Formula, Symmetry, Method, Remark, Mixing enthalpy with respect to Immm Rh4Pd and Immm Ni4Pd [meV atom⁻¹]
Ni7RhPd2, C2, r2SCAN+rVV10, doubtful: it includes the strain energy of another functional's geometry, -7.751